DFT results

## BaTiRuP$_{2}$ [I$\bar{4}$m2]
r2SCAN results
energy above the hull (EAH): 71 meV atom⁻¹
E$_{coh}$: 5.08 eV atom⁻¹
total density of states (TDOS) at E$_{F}$: 0.51 per eV per atom
bare electronic specific heat coefficient γ: 6.00 mJ/(mol K²)
mass density: 5.62 g/cc

## Fe6B3N2 [R-3m], at 6 GPa
PBEsol+DMFT results
γ$_{el}$: 78.62 mJ/(mol K²)

## CaF2-type iron disilicide (FeSi2)
PBEsol+DMFT results
γ$_{el}$: 9.309 mJ/(mol K²)

## BiAlS$_{2}$ [P2/c]
r2SCAN results
energy above the hull (EAH): 30 meV atom⁻¹
E$_{coh}$: 3.82 eV atom⁻¹
total density of states (TDOS) at E$_{F}$: 0.11 per eV per atom
bare electronic specific heat coefficient γ: 1.00 mJ/(mol K²)
mass density: 5.65 g/cc
heat of formation with spin-orbit effects included: -0.849 eV atom⁻¹

## LaMgGeH [P4/nmm]
r2SCAN results
energy above the hull (EAH): 0.0 meV atom⁻¹
E$_{coh}$: 3.73 eV atom⁻¹
total density of states (TDOS) at E$_{F}$: 0.03 per eV per atom
bare electronic specific heat coefficient γ: 0.28 mJ/(mol K²)
mass density: 5.17 g/cc

## Hf$_{2}$N (dihafnium nitride) [P4$_{2}$/mnm]
PBEsol, harmonic, at constant volume results
PBEsol harmonic phonon heat capacity C$_{V}$ at 298 K: 63.0 J/(mol K)

## Zr4InGeC2 [P-6m2]
r2SCAN results
energy above the hull (EAH): 42 meV atom⁻¹
E$_{coh}$: 6.40 eV atom⁻¹
total density of states (TDOS) at E$_{F}$: 0.35 per eV per atom
bare electronic specific heat coefficient γ: 6.64 mJ/(mol K²)
mass density: 6.84 g/cc

## Ti$_{2}$Se [P6$_{3}$/mmc]
PBEsol+DMFT results
γ$_{el}$: 5.217 mJ/(mol K²)

## Ti$_{5}$TaOs$_{4}$ [P4/mmm]
r2SCAN results
energy above the hull (EAH): 16 meV atom⁻¹
E$_{coh}$: 7.03 eV atom⁻¹
total density of states (TDOS) at E$_{F}$: 0.45 per eV per atom
bare electronic specific heat coefficient γ: 10.5 mJ/(mol K²)
mass density: 12.94 g/cc
heat of formation with spin-orbit effects included: -0.635 eV atom⁻¹

## CaYCu$_{2}$ [Amm2]
r2SCAN results
energy above the hull (EAH): 46 meV atom⁻¹
E$_{coh}$: 3.64 eV atom⁻¹
total density of states (TDOS) at E$_{F}$: 0.61 per eV per atom
bare electronic specific heat coefficient γ: 5.72 mJ/(mol K²)
mass density: 4.75 g/cc

## Au$_{3}$InBiSb [P2$_{1}$/m]
r2SCAN results
energy above the hull (EAH): 43 meV atom⁻¹
E$_{coh}$: 2.99 eV atom⁻¹
total density of states (TDOS) at E$_{F}$: 0.37 per eV per atom
bare electronic specific heat coefficient γ: 5.28 mJ/(mol K²)
mass density: 11.82 g/cc
heat of formation with spin-orbit effects included: -0.063 eV atom⁻¹

## β-Ta$_{3}$Ge
r2SCAN results
C$_{v}$(50 K): 31.2 J/(mol K)
C$_{v}$(100 K): 66.4 J/(mol K)
C$_{v}$(200 K): 88.8 J/(mol K)
C$_{v}$(298 K): 94.4 J/(mol K)
C$_{v}$(600 K): 98.4 J/(mol K)
C$_{v}$(1000 K): 99.2 J/(mol K)